First-principles data

r2SCAN+U run on Cs2KCrF6 (space group Fm-3m) finished: TCW = -0.65 K
r²SCAN run on Gd2O6S (space group #15) finished: TCW = -20 K; vs lab value: Gd2O6S (phase not stated): Curie-Weiss temperature -5 K (powder, magnetic susceptibility)
r2SCAN+U run on W2Y2O7 (space group #12) finished: TCW = 4.5 K
r2SCAN+U run on NiPt(BO3)2 (space group R-3) finished: TCW = 1.6 K
r²SCAN run on TlCrSe2O8 (space group #147) finished: TCW = -2.4 K
r2SCAN+U+rVV10 run on CrCdKCl6 (space group #163) finished: TCW = -3.0 K
r2SCAN+U run on VNbSr2O6 (space group #12) finished: TCW = -61 K
r²SCAN run on RuInSbO6 (space group #102) finished: TCW = -60 K
r²SCAN run on IrLi3O4 (space group #12) finished: TCW = -68 K
r²SCAN run on AlLa12Ge5 (space group #71) finished: TCW = 6.2 K
r2SCAN+U+rVV10 run on C2H14CuF8N2O4V2 (space group #2) finished: TCW = -32 K
r²SCAN run on V2RhS4 (space group #12) finished: TCW = -283 K